PBEsol, harmonic predicts that CsCl-type CaPd has an ω_upper/ω_lower for the first phonon band gap (PBEsol, 1 if none) of 1.23, a ZPE (PBEsol) of 22.9 meV/atom and a phonon entropy at 298 K calculated with the PBEsol functional of 84.0 J/(mol K).

a learned potential, harmonic, on a structure that the potential relaxed and DFT didn't gives ZrOsSn (P-62m) (element: Sn) an ω_upper/ω_lower of the lowest phonon gap (MLIP, 1 if none) of 1, a zero-point vibrational energy (ZPVE) from a machine-learning interatomic potential of 27.9 meV/atom, a MLIP vibrational entropy S_vib at 298 K of 105.3 J/(mol K), an average vibrational frequency of Sn from a machine-learning potential of 159 cm⁻¹ and a 1D u_rms (Sn, 298 K, ML potential) of 0.063 Å.